* BaCoO3 [#221]: r2SCAN meta-GGA total magnetic moment 3.4 μB/formula unit
* Sc2(SO3)(SO4)2 [#2]: r2SCAN meta-GGA total magnetic moment 0.00 μB/formula unit
* LiCdGaF6 [P-31c]: r2SCAN meta-GGA total magnetic moment 0.00 μB/formula unit
* VO2(OH) [#62]: r2SCAN+rVV10 total magnetic moment 0.00 μB/formula unit
* CuScTeO6 [#102]: r2SCAN meta-GGA total magnetic moment 0.00 μB/formula unit
* Ga3AlN4 [Pmn21]: r2SCAN meta-GGA total magnetic moment 0.00 μB/formula unit
* Mo4Mn2Zn3C3 [C2/c]: r2SCAN meta-GGA total magnetic moment 5.26 μB/formula unit
* InGaSiS4 [#23]: r2SCAN meta-GGA total magnetic moment 0.00 μB/formula unit
* SrCo2BP [#107]: r2SCAN+rVV10 total magnetic moment 0.00 μB/formula unit
* VMn2Zn [#225]: DFT (PBEsol) total magnetic moment 2.94 μB/formula unit
* K2CrOsO6 [#225]: r2SCAN meta-GGA total magnetic moment 2.0 μB/formula unit
* Ni2CoTeO6 [#148]: r2SCAN meta-GGA total magnetic moment 0.00 μB/formula unit
* NiTa2O6 [P42/mnm]: vdW-DF3-opt2 (remark: in its own antiferromagnetic order) total magnetic moment 0.00 μB/formula unit
* ThTe4 [#125]: r2SCANh total magnetic moment 0.00 μB/formula unit
* SbReVO6 [#4]: r2SCAN meta-GGA (remark: another spin order may be lower) total magnetic moment 2.75 μB/formula unit
* Pd3Bi2Te2 [#164]: r2SCAN meta-GGA total magnetic moment 0.00 μB/formula unit
* Mn2As3 [#12]: r2SCAN meta-GGA total magnetic moment 6.19 μB/formula unit
* FeSc2O4(OH) [#160]: r2SCAN meta-GGA total magnetic moment 0.00 μB/formula unit
* Fe5Ni7 [Cmmm]: OFR2 (remark: another spin order may be lower) total magnetic moment 17.37 μB/formula unit
* Sc2TiBiO6 [#146]: DFT (PBEsol) (remark: another spin order may be lower) total magnetic moment 0.98 μB/formula unit
* LuIrBe [#44]: r2SCAN meta-GGA total magnetic moment 0.00 μB/formula unit
* CoIn2 [#225]: r2SCAN meta-GGA total magnetic moment 0.00 μB/formula unit
* Bi2Mn2O3Se2 [I4/mmm]: DFT (PBE) (remark: not the ground state) total magnetic moment 8.96 μB/formula unit
* InGa4As5 [#44]: r2SCAN+rVV10 total magnetic moment 0.00 μB/formula unit